First-principles data

At the AK13 level, rhombohedral CrGaB2O6 (space group R-3) shows a magnetic moment of 3.0 μB/formula unit.
According to r²SCAN, orthorhombic Ta4AlC2 (space group Cmcm) has a magnetic moment of 0.00 μB/formula unit.